Calculated properties

Task: estimate the r2SCAN+U+rVV10 result for Rb2MnCl5 in I4mm.
Answer: m_e* in the ab plane 2.5 m_e

Task: estimate the r2SCAN+rVV10 result for C24H16N8O12 in P-1.
Answer: electron m* at 2° relative to the a axis 3.3 m_e, electron effective mass at 4° from the normal to the ac plane 17 m_e and effective mass m_n* for electrons 7° away from the c axis 44 m_e

Q: What does r2SCAN meta-GGA give for Rb3(B12H12)Br in R-3m?
A: The m_e* in the ab plane is 0.42 m_e and the electron effective mass m_e* along the c direction is 0.49 m_e.

Q: What does r2SCAN meta-GGA give for Mn3Rh2Se8 in C2/m?
A: The electron effective mass along the b axis is 0.54 m_e, the electron effective mass m_e* along the c direction is 0.56 m_e and the conduction-band effective mass along the bc-plane normal is 1.4 m_e.

Q: What does r2SCAN+rVV10 give for K4BiNp3S8 in R-3m?
A: The m_e* in the ab plane is 0.64 m_e and the electron effective mass m_e* along the c direction is 0.90 m_e.

Task: estimate the r2SCAN meta-GGA result for Ce3CuGeS7 in P63.
Answer: m_e* in the ab plane 22 m_e and electron effective mass m_e* along the c direction 9.7 m_e

Q: What does r2SCAN meta-GGA give for Cu10Co4MnSn5S20 in I-4?
A: The m_e* in the ab plane is 0.66 m_e.

Q: What does r2SCAN meta-GGA give for Ba3InCl3F6 in P63/m?
A: The m_e* in the ab plane is 0.79 m_e and the electron effective mass m_e* along the c direction is 0.97 m_e.